When tetragonal AgCuIn2S4 in I-4 is calculated with PET-MAD-S 1.6 (machine-learned potential), the conventional cell volume is 365.6 Å³, the number of formula units Z is 2 and the volume per atom is 22.85 Å³.